DFT results

compound; space group; system; method; result
tetragonal magnesium orthotitanate; -; O 1s level, reference: IrO2, in space group 136; r2SCAN; "BE relative to the VBM 527.66 eV; chemical shift of the core level -2.34 eV; ΔBE (initial-state contribution) -4.14 eV; screening contribution to ΔE_B 1.80 eV"
orthorhombic palladium disulfide; -; S 2p level, reference: 2H-TaS2, in space group 194; r2SCAN; "BE relative to the VBM 163.12 eV; chemical shift of the core level 2.31 eV; ΔBE (initial-state contribution) 2.19 eV; screening contribution to ΔE_B 0.11 eV"
RbAuUSe3; Cmcm; Rb 3d5/2 level; HSE06; BE relative to the VBM 108.11 eV
monoclinic HfO2; P21/c; Hf 4f7/2 core level; HSE06; BE relative to the VBM 13.65 eV
nordenskiöldine (CaSn(BO3)2); -; Ca 2p level, reference: calcium, in space group 225; r2SCAN; "BE relative to the VBM 344.28 eV; chemical shift of the core level -1.92 eV; ΔBE (initial-state contribution) -5.05 eV; screening contribution to ΔE_B 3.13 eV"
Ta2Ni3S8; Pbam; S 2p level, reference: 2H-TaS2, in space group 194; r2SCAN; "BE relative to the VBM 161.06 eV; chemical shift of the core level 0.25 eV; ΔBE (initial-state contribution) 0.15 eV; screening contribution to ΔE_B 0.10 eV"
Ba3Si2B6O16; P-1; Si 2p level, reference: silicon, in space group 227; r2SCAN; "BE relative to the VBM 100.23 eV; chemical shift of the core level 1.44 eV; ΔBE (initial-state contribution) -0.93 eV; screening contribution to ΔE_B 2.37 eV"
stannite Cu2CdGeTe4; -; Cd 3d5/2 level; HSE06; BE relative to the VBM 402.65 eV
CoFeP4O12; C2/c; Co 2p3/2 core level; r2SCAN+U; BE relative to the VBM 781.25 eV
Ag4HgGe2S7; Cc; Ag 3d level, reference: silver, in space group 225; r2SCAN; "BE relative to the VBM 367.27 eV; chemical shift of the core level -1.03 eV; ΔBE (initial-state contribution) -1.93 eV; screening contribution to ΔE_B 0.90 eV"